Task: estimate the HSE06 result for ilmenite-type zinc tin trioxide (R-3, No. 148).
Answer: wavenumber of the lowest-lying optical phonon at the Brillouin zone centre (negative if imaginary) 115.5 1/cm

Q: What does PBEsol give for Cs2Ca2SbBi (P4mm)?
A: The wavenumber of the lowest-lying optical phonon at the Brillouin zone centre (negative if imaginary) is 41.05 1/cm, the direction-averaged optical dielectric constant is 6.726 and the long-wavelength refractive index n∞ averaged over polarisation directions is 2.593.

Task: estimate the r2SCAN result for AuK5Cl4 (C2/m, No. 12).
Answer: wavenumber of the lowest-lying optical phonon at the Brillouin zone centre (negative if imaginary) 41.42 1/cm, direction-averaged optical dielectric constant 2.548 and long-wavelength refractive index n∞ averaged over polarisation directions 1.596

Q: What does MACE-MPA-0+D3(BJ) (machine-learned potential) give for YHBrI (P6_3mc, No. 186) (pressurized to 1 GPa)?
A: The wavenumber of the lowest-lying optical phonon at the Brillouin zone centre (negative if imaginary) is 23.70 1/cm.

Task: estimate the r2SCAN+D3(BJ) result for Ti2S3Se (P-3m1, No. 164).
Answer: wavenumber of the lowest-lying optical phonon at the Brillouin zone centre (negative if imaginary) -56.33 1/cm

Q: What does PBEsol give for B19 TiNi (Pmma)?
A: The wavenumber of the lowest-lying optical phonon at the Brillouin zone centre (negative if imaginary) is 116.2 1/cm.

Task: estimate the PBEsol result for YLiTe2 (I4_1/amd, No. 141).
Answer: wavenumber of the lowest-lying optical phonon at the Brillouin zone centre (negative if imaginary) 42.55 1/cm

Task: estimate the r2SCAN+D3(BJ) result for Sc2AsPSe8 (C2, No. 5).
Answer: wavenumber of the lowest-lying optical phonon at the Brillouin zone centre (negative if imaginary) 45.09 1/cm

Q: What does r2SCAN give for Zn2Mg3Se5 (I-4m2, No. 119) (+3% uniaxial deformation along [110])?
A: The wavenumber of the lowest-lying optical phonon at the Brillouin zone centre (negative if imaginary) is 50.71 1/cm, the direction-averaged optical dielectric constant is 5.010 and the long-wavelength refractive index n∞ averaged over polarisation directions is 2.238.

Task: estimate the PBEsol result for SnSrSc2O6 (R3, No. 146) (keeping the Sc2CaSnO6 lattice).
Answer: wavenumber of the lowest-lying optical phonon at the Brillouin zone centre (negative if imaginary) 123.2 1/cm, direction-averaged optical dielectric constant 4.487, long-wavelength refractive index n∞ averaged over polarisation directions 2.118 and ne − no -0.066

Task: estimate the rVV10 result for AlGaCa2 (R3m, No. 160) (keeping the Ba2GaAl lattice) (remark: doubtful: differences from other cells or methods may come from unequal k-meshes, smearings or other settings).
Answer: wavenumber of the lowest-lying optical phonon at the Brillouin zone centre (negative if imaginary) 85.38 1/cm

Task: estimate the HSE12s result for IrSrAs (P6_3/mmc, No. 194).
Answer: wavenumber of the lowest-lying optical phonon at the Brillouin zone centre (negative if imaginary) 50.04 1/cm

Task: estimate the PBEsol result for Pd2Ga3 (P-3m1).
Answer: wavenumber of the lowest-lying optical phonon at the Brillouin zone centre (negative if imaginary) 100.2 1/cm

Q: What does HSE06 give for AlRh2Ta (P4/mmm, No. 123)?
A: The wavenumber of the lowest-lying optical phonon at the Brillouin zone centre (negative if imaginary) is 130.3 1/cm.

Q: What does BEEF-vdW give for Ti3Si (I4/mmm)?
A: The wavenumber of the lowest-lying optical phonon at the Brillouin zone centre (negative if imaginary) is 178.4 1/cm.

Q: What does PBEsol give for ZrLa2MgO6 (C2/m, No. 12)?
A: The wavenumber of the lowest-lying optical phonon at the Brillouin zone centre (negative if imaginary) is 65.83 1/cm, the direction-averaged optical dielectric constant is 4.838 and the long-wavelength refractive index n∞ averaged over polarisation directions is 2.200.

Q: What does r2SCAN give for NiCoZr2 (P2_1/m, No. 11)?
A: The wavenumber of the lowest-lying optical phonon at the Brillouin zone centre (negative if imaginary) is 91.42 1/cm.

Q: What does PBEsol give for AlZr2SiGe (Imm2, No. 44)?
A: The wavenumber of the lowest-lying optical phonon at the Brillouin zone centre (negative if imaginary) is 110.5 1/cm.

Q: What does SevenNet-0+D3(BJ) (machine-learned potential) give for In2NP (P3m1, No. 156) ((0001) biaxial strain, ε∥ = +1.5%, ε⊥ = 0)?
A: The wavenumber of the lowest-lying optical phonon at the Brillouin zone centre (negative if imaginary) is 28.19 1/cm.

Task: estimate the r2SCAN result for KSbTe2 (P4mm, No. 99).
Answer: wavenumber of the lowest-lying optical phonon at the Brillouin zone centre (negative if imaginary) -106.8 1/cm

Task: estimate the PET-OMat-S (machine-learned potential) result for Al3Cu2W3 (P3m1, No. 156).
Answer: wavenumber of the lowest-lying optical phonon at the Brillouin zone centre (negative if imaginary) 86.84 1/cm

Task: estimate the PBEsol result for magnesium aluminum oxide spinel (Fd-3m, No. 227) (biaxial ε∥ = -1%, (110) plane).
Answer: wavenumber of the lowest-lying optical phonon at the Brillouin zone centre (negative if imaginary) 251.6 1/cm, lattice thermal conductivity at 300 K, averaged over x, y and z 37.56 W/(m K) and lattice thermal conductivity (κxx + κyy + κzz)/3 at 300 K with one isotope per element 38.01 W/(m K)
Experimentally, unstrained MgAl2O4 (spinel, Fd-3m) has a thermal conductivity of 0.15 W/(cm K) (single crystal, 298 K).

Q: What does PBEsol give for anatase hafnium dioxide (pressurized to 6 GPa)?
A: The wavenumber of the lowest-lying optical phonon at the Brillouin zone centre (negative if imaginary) is 115.2 1/cm.

Q: What does r2SCAN give for cubic titanium monocarbide (-1% uniaxial deformation along [111])?
A: The wavenumber of the lowest-lying optical phonon at the Brillouin zone centre (negative if imaginary) is 509.2 1/cm.

Q: What does PET-MAD-S 1.6 (machine-learned potential) give for In4Ag2Y (P4/mmm, No. 123)?
A: The wavenumber of the lowest-lying optical phonon at the Brillouin zone centre (negative if imaginary) is 55.61 1/cm.

Task: estimate the MACE-MPA-0 (machine-learned potential) result for VCoSc2O6 (R3, No. 146).
Answer: wavenumber of the lowest-lying optical phonon at the Brillouin zone centre (negative if imaginary) -68.56 1/cm

Q: What does HISS give for Fe2Rh (Fd-3m) (remark: doubtful)?
A: The wavenumber of the lowest-lying optical phonon at the Brillouin zone centre (negative if imaginary) is 61.40 1/cm.

Task: estimate the r2SCAN result for GaCuMg2Se4 (I-42m, No. 121).
Answer: wavenumber of the lowest-lying optical phonon at the Brillouin zone centre (negative if imaginary) 68.05 1/cm, direction-averaged optical dielectric constant 6.136 and long-wavelength refractive index n∞ averaged over polarisation directions 2.477

Task: estimate the LDA result for In2Al3P5 (I-4m2) (at 2 GPa).
Answer: wavenumber of the lowest-lying optical phonon at the Brillouin zone centre (negative if imaginary) 55.93 1/cm

Q: What does SevenNet-l3i5 (machine-learned potential) give for Co2MoHf2Ta (Fmm2, No. 42)?
A: The wavenumber of the lowest-lying optical phonon at the Brillouin zone centre (negative if imaginary) is 64.07 1/cm.

Task: estimate the r2SCAN+D3(BJ) result for chalcopyrite lithium indium ditelluride.
Answer: wavenumber of the lowest-lying optical phonon at the Brillouin zone centre (negative if imaginary) 44.39 1/cm, direction-averaged optical dielectric constant 6.445 and long-wavelength refractive index n∞ averaged over polarisation directions 2.539

Task: estimate the r2SCAN result for Ba2Tl2O5 (Ima2).
Answer: wavenumber of the lowest-lying optical phonon at the Brillouin zone centre (negative if imaginary) -292.0 1/cm